Computed values

According to HSE06, wurtzite BAs (space group P6₃mc, No. 186) has a net moment per formula unit of 0.00 μB.

At the WC level, the Fe-Ru-Al compound Fe₂RuAl₃ (space group P4/mmm, No. 123) (remark: other calculations of this phase find no net moment) shows a net moment per formula unit of 1.52 μB.

According to r²SCAN, Sc3FeGe3 (space group C2/m) has a net moment per formula unit of 0.00 μB.

According to vdW-DF2, Heusler MnCo₂Si has a net moment per formula unit of 5.0 μB.

At the r²SCAN level, Hf₅InSb₃ (hafnium indium antimonide) (space group P6₃/mcm, No. 193) shows a net moment per formula unit of 0.00 μB.

According to r2SCAN+rVV10, phenakite-type BeLi₂F₄ has a net moment per formula unit of 0.00 μB.

At the optB86b-vdW level, MoO₃-II (space group P2₁/m, No. 11) shows a net moment per formula unit of 0.00 μB.

At the r²SCAN level, RaMn2Sb2 (space group I4/mmm) shows a net moment per formula unit of 0.00 μB.